PtGa (P63/mmc) was studied in DFT-r2SCAN, where its shear modulus equals 34 GPa and its Young's modulus equals 96 GPa.

CrZrSbO6 (P42nm) was studied in r2SCAN+U, where its shear modulus equals 104 GPa, its Young's modulus equals 269 GPa, its Poisson ratio equals 0.29, its density equals 5.78 g/cm³, its hydrostatic bulk modulus equals 211 GPa and its universal anisotropy index equals 1.5.